Simulation summary

Q: What does r²SCAN+rVV10 with HSE06 band edges give for interstitial H in AsS (Pbcn)?
A: The transition level ε(−1/+1) measured from the VBM is 0.81 eV and the transition level ε(−1/+1) measured down from the CBM is 0.39 eV.

Q: What does DD-RSH-CAM give for an Ag-on-Ba antisite in AgYBaSe₃ (Cmcm)?
A: The transition level ε(−1/0) measured from the VBM is 0.03 eV and the transition level ε(−1/0) measured down from the CBM is 2.36 eV.

Task: estimate the r²SCAN with HSE06 band edges result for a Hf-site vacancy in ordered Hf₀.₅Ti₀.₅O₂ (P1̄).
Answer: transition level ε(+2/+3) measured from the VBM 0.75 eV and transition level ε(+2/+3) measured down from the CBM 4.17 eV

Task: estimate the r²SCAN with HSE06 band edges result for a vanadium-site vacancy in VBiO₄ (Pbcn) (remark: further charges may be stable).
Answer: transition level ε(+2/+3) measured from the VBM 0.68 eV, transition level ε(+2/+3) measured down from the CBM 3.05 eV, transition level ε(+1/+2) measured from the VBM 1.53 eV, transition level ε(+1/+2) measured down from the CBM 2.20 eV, transition level ε(−1/+1) measured from the VBM 1.67 eV and transition level ε(−1/+1) measured down from the CBM 2.06 eV

Q: What does PBE0 give for a Ga dopant on a Mg site neighboring a B dopant on a Mg site in MgO (Fm3̄m) (remark: B_Mg–Ga_Mg(-2) has rearranged away from the named sites; B_Mg–Ga_Mg(-3) has rearranged away from the named sites; the host may rearrange around B_Mg–Ga_Mg(-3); some electrons of B_Mg–Ga_Mg(-3) may be the host's own)?
A: The transition level ε(−3/−2) measured from the VBM is 6.80 eV.

Q: What does r²SCAN+rVV10 with HSE06 band edges give for interstitial H in Zn3TeSe2 (Cc)?
A: The transition level ε(−1/+1) measured from the VBM is 1.25 eV and the transition level ε(−1/+1) measured down from the CBM is 1.02 eV.

Q: What does HSE give for a Ce dopant on a Na site in Na₃SbO₃ (I4̄3m) (remark: further charges may be stable)?
A: The transition level ε(0/+2) measured from the VBM is 2.36 eV, the transition level ε(0/+2) measured down from the CBM is 1.73 eV, the transition level ε(−1/0) measured from the VBM is 3.55 eV, the transition level ε(−1/0) measured down from the CBM is 0.53 eV, the transition level ε(−2/−1) measured from the VBM is 3.79 eV and the transition level ε(−2/−1) measured down from the CBM is 0.30 eV.

Task: estimate the HSE result for a Cr dopant on a Zn site in AlZnLa₃S₇ (P6₃).
Answer: transition level ε(0/+1) measured from the VBM 2.13 eV, transition level ε(0/+1) measured down from the CBM 1.18 eV, transition level ε(−1/0) measured from the VBM 2.24 eV, transition level ε(−1/0) measured down from the CBM 1.07 eV, transition level ε(−2/−1) measured from the VBM 3.28 eV and transition level ε(−2/−1) measured down from the CBM 0.03 eV

Task: estimate the DD-RSH-CAM result for an O dopant on a F site in rutile ZnF₂ (remark: further charges may be stable).
Answer: transition level ε(0/+1) measured from the VBM 2.30 eV, transition level ε(0/+1) measured down from the CBM 7.98 eV, transition level ε(−1/0) measured from the VBM 6.69 eV and transition level ε(−1/0) measured down from the CBM 3.59 eV

Task: estimate the HSE result for a Mg dopant on a La site in LaSbS₂Br₂ (P2₁/c) (site 4e at 0.38 0.62 0.26).
Answer: transition level ε(−1/+1) measured from the VBM 0.64 eV and transition level ε(−1/+1) measured down from the CBM 2.35 eV

Q: What does r²SCAN with HSE06 band edges give for a Sc-site vacancy in bixbyite Sc₂O₃ (site 8a at 0 0 0)?
A: The transition level ε(−3/−2) measured from the VBM is 1.71 eV and the transition level ε(−3/−2) measured down from the CBM is 3.99 eV.

Task: estimate the r²SCAN+rVV10 with HSE06 band edges result for a Sb self-interstitial in ordered Ga₀.₇₅Al₀.₂₅Sb (P4̄3m).
Answer: transition level ε(0/+1) measured from the VBM 0.40 eV, transition level ε(0/+1) measured down from the CBM 0.66 eV, transition level ε(−1/0) measured from the VBM 0.64 eV and transition level ε(−1/0) measured down from the CBM 0.42 eV

Q: What does HSE give for a Ca-site vacancy in aragonite CaCO₃ (remark: further charges may be stable)?
A: The transition level ε(−2/−1) measured from the VBM is 1.14 eV and the transition level ε(−2/−1) measured down from the CBM is 5.08 eV.

Task: estimate the DD-RSH-CAM result for Te on Hg's site in HgCd2Te3 (Cmc21).
Answer: transition level ε(+1/+2) measured from the VBM 0.18 eV, transition level ε(+1/+2) measured down from the CBM 1.22 eV, transition level ε(0/+1) measured from the VBM 0.40 eV, transition level ε(0/+1) measured down from the CBM 1.00 eV, transition level ε(−2/0) measured from the VBM 1.29 eV and transition level ε(−2/0) measured down from the CBM 0.11 eV

Task: estimate the DD-RSH-CAM result for an O-site vacancy in TaOI₂ (C2/m).
Answer: transition level ε(+1/+2) measured from the VBM 1.25 eV and transition level ε(+1/+2) measured down from the CBM 0.87 eV

Q: What does r²SCAN with HSE06 band edges give for an Y self-interstitial in Y₇LaO₁₂ (C2/c) (remark: further charges may be stable)?
A: The transition level ε(−2/−1) measured from the VBM is 5.10 eV, the transition level ε(−2/−1) measured down from the CBM is 0.47 eV, the transition level ε(−3/−2) measured from the VBM is 5.44 eV and the transition level ε(−3/−2) measured down from the CBM is 0.13 eV.